Simulation summary

r2SCAN+rVV10 run on Ba2ScAu3Sb4 [P-4m2, #115] finished: E_hull = 111 meV/atom, cohesive energy per atom = 3.90 eV per atom, N(EF) = 0.54 per eV per atom, bare electronic specific heat coefficient γ = 12.8 mJ/(mol K²), density ρ = 8.55 g cm⁻³, E_form (SOC) = -0.771 eV per atom
r2SCAN+U run on Sr3CaFe4O12 [Amm2, #38] finished: E_hull = 12 meV/atom, N(EF) = 0.12 per eV per atom, bare electronic specific heat coefficient γ = 5.6 mJ/(mol K²), density ρ = 5.30 g cm⁻³
r2SCAN run on V2Mn4Al3C3 [C2/c, #15] finished: E_hull = 80 meV/atom, cohesive energy per atom = 4.95 eV per atom, N(EF) = 0.49 per eV per atom, bare electronic specific heat coefficient γ = 13.9 mJ/(mol K²), density ρ = 5.24 g cm⁻³
r2SCAN run on Y4CoGe8 [Pmm2, #25] finished: E_hull = 33 meV/atom, cohesive energy per atom = 4.67 eV per atom, N(EF) = 0.37 per eV per atom, bare electronic specific heat coefficient γ = 11.3 mJ/(mol K²), density ρ = 6.28 g cm⁻³
r2SCAN run on PtCu9Au2 [P4/mmm, #123] finished: E_hull = 0.0 meV/atom, cohesive energy per atom = 4.05 eV per atom, N(EF) = 0.22 per eV per atom, bare electronic specific heat coefficient γ = 6.1 mJ/(mol K²), density ρ = 12.52 g cm⁻³, E_form (SOC) = -0.094 eV per atom
r2SCAN run on MnHfN2 [I41/amd] finished: E_hull = 6 meV/atom, cohesive energy per atom = 6.12 eV per atom, N(EF) = 0.16 per eV per atom, bare electronic specific heat coefficient γ = 1.56 mJ/(mol K²), density ρ = 9.61 g cm⁻³, E_form (SOC) = -1.328 eV per atom
r2SCAN run on Zr4IrZn3 [Pmmm] finished: E_hull = 44 meV/atom, cohesive energy per atom = 4.75 eV per atom, N(EF) = 0.54 per eV per atom, bare electronic specific heat coefficient γ = 10.24 mJ/(mol K²), density ρ = 8.59 g cm⁻³, E_form (SOC) = -0.464 eV per atom
r2SCAN+rVV10 run on Ho5NiSb2 [Pnma, #62] finished: E_hull = 0.0 meV/atom, N(EF) = 0.49 per eV per atom, bare electronic specific heat coefficient γ = 9.20 mJ/(mol K²), density ρ = 9.18 g cm⁻³, total magnetic moment without the 4f contribution = 0.98 μB per formula unit, E_form (SOC) = -0.865 eV per atom
r2SCAN run on Ba2Ag2Au4Al [I4/mmm, #139] finished: E_hull = 112 meV/atom, cohesive energy per atom = 3.51 eV per atom, N(EF) = 0.33 per eV per atom, bare electronic specific heat coefficient γ = 7.02 mJ/(mol K²), density ρ = 9.90 g cm⁻³, E_form (SOC) = -0.479 eV per atom
r2SCAN+rVV10 run on InSn2Bi [Pmmn, #59] finished: E_hull = 68 meV/atom, cohesive energy per atom = 2.98 eV per atom, N(EF) = 0.45 per eV per atom, bare electronic specific heat coefficient γ = 4.20 mJ/(mol K²), density ρ = 8.28 g cm⁻³, E_form (SOC) = 0.050 eV per atom
r2SCAN run on Y3Mg3Rh2Ga [P-62m, #189] finished: E_hull = 66 meV/atom, cohesive energy per atom = 4.04 eV per atom, N(EF) = 0.56 per eV per atom, bare electronic specific heat coefficient γ = 11.88 mJ/(mol K²), density ρ = 5.36 g cm⁻³
r2SCAN run on Ca3Ag2Al [P4/mmm] finished: E_hull = 54 meV/atom, cohesive energy per atom = 2.85 eV per atom, N(EF) = 0.61 per eV per atom, bare electronic specific heat coefficient γ = 8.58 mJ/(mol K²), density ρ = 3.98 g cm⁻³
r2SCAN+rVV10 run on Ba2BiSnS5 [Cmc21] finished: E_hull = 32 meV/atom, cohesive energy per atom = 4.27 eV per atom, N(EF) = 0.17 per eV per atom, bare electronic specific heat coefficient γ = 3.51 mJ/(mol K²), density ρ = 5.10 g cm⁻³, E_form (SOC) = -1.361 eV per atom
r2SCAN run on BaSc4S6 [Cmcm, #63] finished: E_hull = 53 meV/atom, cohesive energy per atom = 5.48 eV per atom, N(EF) = 0.43 per eV per atom, bare electronic specific heat coefficient γ = 11.2 mJ/(mol K²), density ρ = 3.68 g cm⁻³
r2SCAN run on CoPtZn2 [P4/mmm, #123] finished: E_hull = 74 meV/atom, cohesive energy per atom = 3.65 eV per atom, N(EF) = 0.29 per eV per atom, bare electronic specific heat coefficient γ = 2.68 mJ/(mol K²), density ρ = 12 g cm⁻³, E_form (SOC) = -0.295 eV per atom
r2SCAN run on Nb2Pd3Pt4 [C2/m, #12] finished: E_hull = 27 meV/atom, cohesive energy per atom = 5.91 eV per atom, N(EF) = 0.54 per eV per atom, bare electronic specific heat coefficient γ = 11.34 mJ/(mol K²), density ρ = 15.37 g cm⁻³, E_form (SOC) = -0.573 eV per atom
r2SCAN run on ScHf3Ga12 [P4mm, #99] finished: E_hull = 4 meV/atom, cohesive energy per atom = 4.01 eV per atom, N(EF) = 0.21 per eV per atom, bare electronic specific heat coefficient γ = 7.8 mJ/(mol K²), density ρ = 8.77 g cm⁻³, E_form (SOC) = -0.433 eV per atom
r2SCAN run on Sr3Ca4Au4 [Immm, #71] finished: E_hull = 34 meV/atom, cohesive energy per atom = 3.13 eV per atom, N(EF) = 0.70 per eV per atom, bare electronic specific heat coefficient γ = 18.1 mJ/(mol K²), density ρ = 5.93 g cm⁻³, E_form (SOC) = -0.649 eV per atom
r2SCAN run on MgPd6Au5 [Immm, #71] finished: E_hull = 10 meV/atom, cohesive energy per atom = 3.87 eV per atom, N(EF) = 0.45 per eV per atom, bare electronic specific heat coefficient γ = 12.8 mJ/(mol K²), density ρ = 14.19 g cm⁻³, E_form (SOC) = -0.260 eV per atom
r2SCAN run on Pd2Au2Zn [I4/mmm, #139] finished: E_hull = 0.0 meV/atom, cohesive energy per atom = 3.63 eV per atom, N(EF) = 0.25 per eV per atom, bare electronic specific heat coefficient γ = 2.95 mJ/(mol K²), density ρ = 14.36 g cm⁻³, E_form (SOC) = -0.326 eV per atom
r2SCAN run on Zr3CuZn8 [R3m] finished: E_hull = 84 meV/atom, cohesive energy per atom = 2.96 eV per atom, N(EF) = 0.36 per eV per atom, bare electronic specific heat coefficient γ = 10.3 mJ/(mol K²), density ρ = 7.52 g cm⁻³
r2SCAN run on Sc2CuSn6 [Cmmm, #65] finished: E_hull = 76 meV/atom, cohesive energy per atom = 3.79 eV per atom, N(EF) = 0.32 per eV per atom, bare electronic specific heat coefficient γ = 6.75 mJ/(mol K²), density ρ = 6.95 g cm⁻³, E_form (SOC) = -0.283 eV per atom
r2SCAN run on TiTaMoRu [P4mm, #99] finished: E_hull = 91 meV/atom, cohesive energy per atom = 6.57 eV per atom, N(EF) = 0.76 per eV per atom, bare electronic specific heat coefficient γ = 7.16 mJ/(mol K²), density ρ = 11.3 g cm⁻³, E_form (SOC) = -0.431 eV per atom
r2SCAN run on VCuAu [P4/nmm, #129] finished: E_hull = 80 meV/atom, cohesive energy per atom = 4.02 eV per atom, N(EF) = 0.52 per eV per atom, bare electronic specific heat coefficient γ = 3.69 mJ/(mol K²), density ρ = 12.06 g cm⁻³, E_form (SOC) = -0.039 eV per atom
r2SCAN+rVV10 run on MgHg4Se5 [P3m1, #156] finished: E_hull = 33 meV/atom, cohesive energy per atom = 2.29 eV per atom, N(EF) = 0.006 per eV per atom, bare electronic specific heat coefficient γ = 0.13 mJ/(mol K²), density ρ = 7.13 g cm⁻³, E_form (SOC) = -0.474 eV per atom
r2SCAN run on LiYPd2P2 [P-3m1] finished: E_hull = 33 meV/atom, cohesive energy per atom = 4.48 eV per atom, N(EF) = 0.39 per eV per atom, bare electronic specific heat coefficient γ = 5.46 mJ/(mol K²), density ρ = 6.44 g cm⁻³
r2SCAN run on CaPd2Ga2 [I4/mmm, #139] finished: E_hull = 19 meV/atom, cohesive energy per atom = 3.95 eV per atom, N(EF) = 0.44 per eV per atom, bare electronic specific heat coefficient γ = 5.15 mJ/(mol K²), density ρ = 6.98 g cm⁻³
r2SCAN run on Hf3Ti3CoTe2 [P-62m] finished: E_hull = 24 meV/atom, cohesive energy per atom = 5.18 eV per atom, N(EF) = 0.59 per eV per atom, bare electronic specific heat coefficient γ = 12.60 mJ/(mol K²), density ρ = 9.78 g cm⁻³, E_form (SOC) = -0.458 eV per atom
r2SCAN run on Hf5ZrN6 [C2/m, #12] finished: E_hull = 41 meV/atom, cohesive energy per atom = 7.41 eV per atom, N(EF) = 0.29 per eV per atom, bare electronic specific heat coefficient γ = 8.3 mJ/(mol K²), density ρ = 12.66 g cm⁻³, E_form (SOC) = -1.889 eV per atom
r2SCAN run on ScMgRh4 [F-43m, #216] finished: E_hull = 68 meV/atom, cohesive energy per atom = 5.11 eV per atom, N(EF) = 0.62 per eV per atom, bare electronic specific heat coefficient γ = 8.70 mJ/(mol K²), density ρ = 8.33 g cm⁻³
r2SCAN run on La3Sc7Ir4 [C2/m, #12] finished: E_hull = 100 meV/atom, cohesive energy per atom = 5.52 eV per atom, N(EF) = 0.94 per eV per atom, bare electronic specific heat coefficient γ = 31.1 mJ/(mol K²), density ρ = 7.67 g cm⁻³, E_form (SOC) = -0.624 eV per atom
r2SCAN run on La2PdGe3 [Imm2, #44] finished: E_hull = 28 meV/atom, cohesive energy per atom = 4.88 eV per atom, N(EF) = 0.38 per eV per atom, bare electronic specific heat coefficient γ = 5.34 mJ/(mol K²), density ρ = 7.18 g cm⁻³